## ZnGe7As2 [I-4m2, No. 119], temperature: 300
Boltzmann equation in PET-MAD, on a structure that the potential relaxed and DFT didn't results
mean width of the phonons, as a share of their frequency, at 300 K by the Boltzmann equation in a learned potential: 0.54 %
share of the lattice thermal conductivity that is tunnelling between modes at 300 K by the Boltzmann equation in a learned potential: 1.05 %
share of the heat-carrying phonons' scattering that is by four-phonon collisions at 300 K by the Boltzmann equation in a learned potential: 8.6 %
free path beyond which half of the heat is carried at 300 K by the Boltzmann equation in a learned potential: 139.0 nm